DFT results

With r2SCAN+rVV10, we obtain for C$_8$H$_{12}$CdN$_6$O$_4$S$_2$ (P2$_1$/c, monoclinic) a heat of formation of -0.32 eV per atom. With DFT-r2SCAN, we obtain for Be$_8$WSi$_7$As$_{12}$P$_4$ (P1, triclinic) a heat of formation of -0.24 eV per atom. Calculations on the vanadium tungsten cobalt germanide VW$_3$Co$_4$Ge$_4$ (Pm, monoclinic) with MACE-MPA-0 (machine-learned potential) yield a heat of formation of -0.11 eV per atom. Calculations on W$_2$MnSe$_2$S$_4$ (Pc, monoclinic) with r2SCAN+rVV10 yield a heat of formation of -0.76 eV per atom. Calculations on MgTe$_2$O$_5$ (Pbcn, orthorhombic) with revPBE+D3 yield a heat of formation of -1.46 eV per atom. With r2SCAN+SOC, we obtain for the hafnium tantalum nitride Hf$_3$TaN$_4$ (P$\bar{6}$m2, hexagonal) a heat of formation of -1.68 eV per atom. Calculations on Ta5Ru (C2/m) with DFT-PBEsol yield a heat of formation of -0.19 eV per atom. With r2SCAN+rVV10, we obtain for Sr3InO (C2/m) a heat of formation of -1.34 eV per atom. Calculations on the K-In-Bi compound K$_3$In$_2$Bi$_2$ (Immm, orthorhombic) with r2SCAN+rVV10 yield a heat of formation of -0.42 eV per atom. Calculations on BaYFe4O7 (P21) with r2SCAN+U yield a heat of formation of -2.23 eV per atom. Calculations on the Co-Ir-Rh compound Co$_2$Ir$_2$Rh (P4/n, tetragonal) (2:2 superlattice) with DFT-r2SCAN yield a heat of formation of 0.04 eV per atom. With r2SCAN+U, we obtain for trigonal MoNaO₈S₂ (P3̄) a heat of formation of -1.79 eV per atom. Calculations on ordered Hf$_{0.25}$Zr$_{0.75}$Sb$_{0.5}$As$_{0.5}$ (P3m1, trigonal) with optB86b-vdW yield a heat of formation of -0.96 eV per atom. With DFT-r2SCAN, we obtain for the calcium nickel germanide Ca$_3$Ni$_2$Ge$_7$ (Cmmm, orthorhombic) a heat of formation of -0.45 eV per atom. With r2SCAN+rVV10, we obtain for the Ti-Pt-Au compound Ti$_5$Pt$_4$Au (P4/mmm, tetragonal) a heat of formation of -0.85 eV per atom. Calculations on the Fe-Co compound FeCo$_6$ (R$\bar{3}$, rhombohedral) with DFT-r2SCAN yield a heat of formation of -0.05 eV per atom.